First-principles data

Within DFT (r2SCAN), IrNiCo [C2/m, No. 12] is found to have a J_s of 1.13 T and a spin polarisation at the Fermi level of -51 %.